L12 Pt3Mn
functional: r²SCAN+DMFT at 600 K with a fixed double counting
percentage of magnetic-ion-derived states at the poorer edge of the DMFT gap Eg, reported as 0 if Eg is zero or set by a wide band: 0.00 %

MnMoTi2 [Fm-3m], double counting: fixed, bands: r2scan, kelvin: 300
functional: r²SCAN+DMFT at 300 K with a fixed double counting
percentage of magnetic-ion-derived states at the poorer edge of the DMFT gap Eg, reported as 0 if Eg is zero or set by a wide band: 0.00 %

Sn2Mn4NbTa [P4/mmm], double counting: fixed, bands: r2scan, kelvin: 600
functional: r²SCAN+DMFT at 600 K with a fixed double counting
percentage of magnetic-ion-derived states at the poorer edge of the DMFT gap Eg, reported as 0 if Eg is zero or set by a wide band: 0.00 %

CrTiGe [P4/nmm]
functional: PBEsol+DMFT at 600 K with a fixed double counting
percentage of magnetic-ion-derived states at the poorer edge of the DMFT gap Eg, reported as 0 if Eg is zero or set by a wide band: 0.00 %

Rh3Mn3ScP4 [P-6m2]
functional: r²SCAN+DMFT at 600 K with a fixed double counting
percentage of magnetic-ion-derived states at the poorer edge of the DMFT gap Eg, reported as 0 if Eg is zero or set by a wide band: 0.00 %

V3TaSr4O12 [Im-3m], double counting: following, bands: r2scan, kelvin: 600
functional: r²SCAN+DMFT at 600 K
percentage of magnetic-ion-derived states at the poorer edge of the DMFT gap Eg, reported as 0 if Eg is zero or set by a wide band: 0.00 %